ScV2 (#139) by r2SCAN -> total spin moment per formula unit 0.00 μB
Co2GeSi (Pmn21) by PBEsol (remark: another spin order may be lower) -> net moment 0.50 μB/formula unit
As2BaPb2 (#166) by rev-vdW-DF2 -> total spin moment 0.00 μB per formula unit
AgCl4I (#72) by r2SCAN+D4 -> magnetic moment 0.00 μB/formula unit